Calculated properties

According to LDA, zinc-blende BP in F-43m has a harmonic average of the effective mass of holes over crystal directions of 0.282 mₑ.

At the r2SCAN+rVV10 level, C2H8FN4O4P in Cc, #9 (remark: doubtful) shows a harmonic average of the effective mass of holes over crystal directions of 8.947 mₑ.

At the rev-vdW-DF2 level, SnPtS2Se2 in Pm shows a harmonic average of the effective mass of holes over crystal directions of 0.603 mₑ.

At the r2SCAN+D3(BJ) level, Sb3AsS2Se4 in Cm (remark: doubtful) shows a harmonic average of the effective mass of holes over crystal directions of 0.399 mₑ.

At the PBEsol+D3(BJ) level, hexagonal lanthanum(III) oxide in P-3m1, #164 (strained +1.5% in shear between [1-100] and [0001]) (remark: doubtful) shows a harmonic average of the effective mass of holes over crystal directions of 1.450 mₑ.

At the r2SCAN level, NaBi2TaO6 in R3 (R3 order with 50% unlike pairs) shows a harmonic average of the effective mass of holes over crystal directions of 3.822 mₑ and a relative energy vs. the R3 ordering with 100% heteroatomic pairs of 27.00 meV atom⁻¹.

At the r2SCAN level, RbAg3Se2 in P-3m1 shows a harmonic average of the effective mass of holes over crystal directions of 0.575 mₑ, a polycrystalline shear modulus in the Voigt-Reuss-Hill approximation of 8.11 GPa, an E_Hill of 20.29 GPa, a c11 of 34.50 GPa, a c12 of 12.87 GPa and a c13 of 9.98 GPa.

According to PBEsol, Na2SiP2 in Ibam, #72 has a harmonic average of the effective mass of holes over crystal directions of 1.134 mₑ, a polycrystalline shear modulus in the Voigt-Reuss-Hill approximation of 12.67 GPa, an E_Hill of 33.70 GPa, a Poisson's ratio (Hill) of 0.330 and an isotropic aggregate V_P of 4.890 km s⁻¹.